DFT results

According to HSE, CuSn4 (P3121) has a heat of formation of 0.11 eV/atom. At the r2SCAN+rVV10 level, Rb₂Ag₂NpSe₄ (C2/m, no. 12) shows a volume per atom of 27.7 Å³/atom. According to a dielectric-dependent hybrid with spin–orbit coupling, the LaGaO₃/SrTiO₃ heterojunction on a (001) SrTiO₃ substrate (remark: this method failed a lab check: barrier for electrons) has a conduction band lineup (SrTiO₃ measured from LaGaO₃) of -2.01 eV. At the r²SCAN level, Cu₂NiBS₄ (I4̄, no. 82) shows a Cu 3d contribution to N(E_F) in states per eV per Cu atom of 0.18, a Ni 3d contribution to N(E_F) in states per eV per Ni atom of 0.43, a B 2p contribution to N(E_F) in states per eV per B atom of 0.013 and a S 3p contribution to N(E_F) in states per eV per S atom of 0.19. At the r²SCAN level, RbH₅ (C2/m, no. 12) shows a distance to the convex hull of 57 meV/atom, a cohesion energy of 2.10 eV/atom and a density of 1.95 g/cc. At the r2SCAN+rVV10 level, C6H16Cl2N2Pd (Cc) shows a bulk modulus of 14 GPa. At the r²SCAN level, Rh₂S₃ (R3̄c, no. 167) shows a Fröhlich coupling constant α for electrons of 0.049, an electron polaron binding energy of 2.0 meV, an electron polaron mass of 1.3 m_0, a hole–LO-phonon Fröhlich coupling α_h of 0.032, a binding energy E_pol of a hole polaron of 1.3 meV and a polaronic hole mass of 0.64 m_0. According to r²SCAN, C₄H₂Cl₂N₂ (P2₁/c, no. 14) has an E_g (r2SCAN, no SOC) of 3.93 eV. According to r²SCAN, Pb₂InAlS₅ (Cmc2₁, no. 36) has an avg. Bader charge (Pb) of 1.12 e, an avg. Bader charge (In) of 1.43 e, an avg. Bader charge (Al) of 2.34 e and an avg. Bader charge (S) of -1.20 e. According to r2SCAN+rVV10, ZrSnW2N6 (P1) has a density of 7.30 g/cc, an E_compound − E_competing phases of 60 meV/atom, a cohesion energy of 6.20 eV/atom and an electronic DOS g(E_F) of 0.06 per eV per atom. According to r2SCAN with spin–orbit coupling, Sr3SiO (Imma) has a spin-orbit-induced spin splitting in the valence band of 0.00 meV, a valence-band spin-splitting coefficient α of 0.00 eV Å, a conduction-band spin splitting of 0.00 meV and a SOC-induced spin-splitting parameter α (conduction band) of 0.00 eV Å. According to r²SCAN, K₂MgMo₂O₈·2H₂O (P1̄, no. 2) has an ε_inf of 2.70, an ionic dielectric constant ε_ion of 3.02, a n of 1.64, an optical anisotropy Δn of 0.049, a reflectance in the transparent region below the gap of 0.059 and an electronic part of the polarisability (α_el) of 21.6 Å³ per formula unit. At the r2SCAN+rVV10 level, BaSbS2F (P-1) shows a bulk-to-shear modulus ratio of 1.77, a longitudinal acoustic velocity of 3.34 km s⁻¹, a v_t of 1.90 km s⁻¹, an average sound speed v_avg of 2.11 km s⁻¹, a Debye temperature θ_D of 215 K and a theoretical minimum κ_L of 0.46 W/(m·K). According to r2SCAN with spin–orbit coupling, Sr₃Mn₂Cu₂As₄ (P3̄m1, no. 164) has an anisotropy constant K of -0.28 MJ/m³ and a magnetic anisotropy ΔE of -0.22 meV per magnetic atom. According to r²SCAN, CaBi3Ge3Sb5O24 (P3) has a volume per atom of 13.0 Å³/atom. At the r2SCAN+rVV10 level, β-Ta₂N (0001) on a rhombohedral MoS₂ (0001) substrate (remark: this method failed a lab check: work of separation) shows an interface separation energy of 3.11 J/m2. According to HSE, a (101̄1) slab of CsMgH₃ (R3̄m, no. 166) (outermost layer CsH, subsurface Cs, from the bulk band edges) has an E_vac − E_VBM of 3.84 eV. At the r²SCAN level, PdAu₂Zn (P4/mmm, no. 123) shows a shear modulus of elasticity of 51.4 GPa, a Young modulus of 139 GPa, a Poisson's ratio ν of 0.35, a density of 14.9 g/cc, a bulk modulus of 158 GPa and an elastic anisotropy index Aᵁ of 0.47. At the r²SCAN level, Ca₂PtO₄ (Pbam, no. 55) (at 600 K) shows a 50% thermal conductivity accumulation frequency at 100 nm grain size of 115 cm^-1 and a 90% thermal conductivity accumulation frequency at 100 nm grain size of 315 cm^-1. According to r²SCAN, MnPd₆Al (P4/mmm, no. 123) has a μ_Mn of 4.14 μB. At the r2SCAN0 level, Cd₄ZnSeTe₄ (I4̄m2, no. 119) (-2.25% biaxial strain in the (001) plane, other dimensions held) shows a computed smallest valence-to-conduction band gap at the same k-point of 2.489 eV. At the r2SCAN with HSE06 band edges level, Mg_In in double perovskite Sr₂InNbO₆ (P2₁/c, no. 14) (remark: further charges may be stable) shows a (+2/0) charge transition level above the VBM of 0.86 eV, a (+2/0) charge transition level below the CBM of 4.42 eV, a (0/-1) charge transition level above the VBM of 0.92 eV and a (0/-1) charge transition level below the CBM of 4.36 eV. According to WC, LaY₃Se₈ (Cm, no. 8) (remark: doubtful: it includes the strain energy of another functional's geometry) has an enthalpy of mixing ΔH_mix from the C2/m end members LaSe₂ and YSe₂ of 12.76 meV/atom. At the r²SCAN level, U₂Co₂Al (P4/mbm, no. 127) shows a shear modulus of elasticity of 33.3 GPa, a Young modulus of 90.6 GPa, a Poisson's ratio ν of 0.36, a density of 12 g/cc, a bulk modulus of 107 GPa and an elastic anisotropy index Aᵁ of 1.6. In the lab, it shows a density of 11.85 g/cm³ (U3Si2 type, X-ray density). At the r2SCAN with HSE06 band edges level, Vac_O in Nd(SO₄)(OH) (P2₁/c, no. 14) (site 4e at 0.3 0.67 0.44) (remark: 4f levels left out) shows a (+2/0) charge transition level above the VBM of 2.63 eV, a (+2/0) charge transition level below the CBM of 4.76 eV, a (0/-1) charge transition level above the VBM of 6.66 eV and a (0/-1) charge transition level below the CBM of 0.72 eV. At the r2SCAN+rVV10 level, CsK₂Bi (Fm3̄m, no. 225) shows a volume per atom of 41.0 Å³/atom. At the MACE-MPA-0 (machine-learned potential) level, ScTlS₂ (R3̄m, no. 166) shows a bulk modulus of 46 GPa. At the r²SCAN level, AlB2-type TiB₂ (P6/mmm, no. 191) (spin-orbit: if heavy) shows a phonon-limited resistivity at room temperature along the most conductive direction (r2SCAN, with any spin-orbit correction) of 6.21 μΩ-cm, a r2SCAN electrical resistivity anisotropy ratio (max/min, including any SOC correction) of 1.28, a phonon contribution to the resistivity at 77 K from Ziman's formula with the r2SCAN functional and any spin-orbit coupling (SOC) correction of 0.18 μΩ-cm, a d ln ρ_e-ph/dT at room temperature (r2SCAN, SOC-corrected where applicable) of 0.551 % per K, a Drude momentum relaxation time of electrons at room temperature in r2SCAN, with any spin-orbit coupling correction included of 51.6 fs and an ω_p (r2SCAN + SOC correction, if any) of 3.76 eV. At the r2SCAN+U level, a (1 0 1̄) slab of FeSn(PO₄)₂ (P2₁/m, no. 11) (outermost layer 2 O, subsurface SnO, from the bulk band edges) shows an E_vac − E_VBM of 6.29 eV. At the r²SCAN level, Sr3Pt8In (R3m) shows a bulk modulus of 138 GPa. At the r²SCAN level, beta-Mg₂V₂O₇ shows a distance to the convex hull of 9 meV/atom, a cohesion energy of 5.74 eV/atom and a density of 3.28 g/cc. Measurements on it find a density of 3.1 g/cm³ (triclinic). At the DFT-LDA level, clinosafflorite (CoAs₂) (+0.5% uniaxial strain along [010]) shows a computed smallest valence-to-conduction band gap at the same k-point of 0.255 eV. In the lab, unstrained CoAs2 (P21/c) shows a band gap of 0.35 eV (thermal gap, approximate).